According to r2SCAN+rVV10, orthorhombic TaPdTe5 in Cmcm has a layer-to-layer distance in the crystal of 6.80 Å and a d_min (interlayer, atom to atom) of 3.98 Å.